According to r2SCAN, Fe2Ni2In in R-3m has a unit-cell volume (hexagonal axes, 15 atoms) of 195.0 Å³ and a volume per atom of 13.00 Å³.
At the vdW-DF-C09 level, hexagonal GaS shows a unit cell volume (8 atoms) of 171.8 Å³.